First-principles data

Q: What does DFT-r2SCAN give for BaCd₂P₂ [P-3m1, trigonal] (+3% biaxial strain in the (11-20) plane, other dimensions held)?
A: The average distance from each atom to its closest neighbor is 2.825 Å, the d_min(Cd–first shell) is 2.698 Å and the maximum distance from Cd to its first-shell neighbors is 2.814 Å.

Task: estimate the r²SCANh result for GaAs.
Answer: net magnetic moment μ 0.0 Bohr magnetons per atom